formula & space group & theory & remark & result \\
\hline
Al2Au2La & P4/nmm & r2SCAN & - & total magnetic moment per formula unit 0.00 μ_B \\
Ir2CuKO6 & P-31m & r2SCAN & the magnetic order is undecided & magnetic moment 4.0 μB per formula unit \\
Sc3Sn4B & P-1 & r2SCAN & the magnetic order is undecided & total magnetic moment per formula unit 0.2 μB \\
Ti6Co5Ir & Immm & r2SCAN & - & net magnetic moment 5.39 μB/formula unit \\
OsMgCaH6 & F-43m & r2SCAN & - & net magnetic moment 0.00 μB/formula unit \\
AuGeAs & C2 & optB86b-vdW & - & net magnetic moment 0.00 μB per formula unit \\
ReW3S5Se3 & P3m1 & PBE+D3(BJ) & another spin order may be lower & total magnetic moment 0.54 μB per formula unit \\
InCu2Se2S & P-3m1 & HSE06 & - & net moment 0.00 μB/formula unit \\
LaYCu2Te4 & C2/m & HSEsol & - & magnetic moment 0.00 μB/formula unit \\
Sr2RhCu & R3m & r2SCAN+rVV10 & - & magnetic moment per formula unit 0.00 μB \\
Zr5Sb4 & P63/mcm & r2SCAN & - & magnetic moment 0.00 μB/formula unit \\
Ni2ZnSi2 & P-3m1 & r2SCAN & - & magnetic moment 0.00 μB per formula unit \\
VUCsO6 & P2_1/c & r2SCAN+rVV10 & - & total magnetic moment per formula unit 0.00 μB \\
Ga11Cs27Te10 & P3 & r2SCAN & - & magnetic moment per formula unit 0.00 μB \\
Sn2MgCaP4 & I-4 & r2SCANh & - & magnetic moment 0.00 μB per formula unit \\
HgTi2Br6 & C2/m & r2SCAN+U+rVV10 & - & magnetic moment per formula unit 2.00 μB \\
Zn2SnGeN4 & Pmn21 & HSE06 & - & magnetic moment per formula unit 0.00 μB \\
Pd5TlSe & P4/mmm & r2SCAN & - & total spin moment 0.00 μB/formula unit \\
V6Ca4Ba6O25 & P-3 & r2SCAN & - & total spin moment 0.00 μB per formula unit \\
Ga7Co4Cr2 & R-3m & r2SCAN & the magnetic order is undecided & total magnetic moment 0.00 μB per formula unit \\
CoRh & P-3m1 & LDA & another spin order may be lower & net moment 1.75 μB/formula unit \\
HfO2 & I4/m & PBE0 & - & total magnetic moment 0.00 μB per formula unit \\
Al4SmC3N & C2/m & revTPSS & 4f moments left out & magnetic moment 0.00 μB/formula unit \\
AlSiAs & P3m1 & r2SCAN & - & net moment 0.00 μB/formula unit \\